First-principles data

formula, space group, system, functional, result
TiIrRhAl6, P4mm, -, DFT (PBEsol), lowest optical phonon at the zone centre (negative if imaginary) 91.23 cm⁻¹
monoclinic AlCuSeTe (11-1) surface, "Cc, No. 9", "Te-terminated, with Al, Te and Al beneath, from the bulk band edges", r2SCAN meta-GGA, surface electron affinity 3.65 eV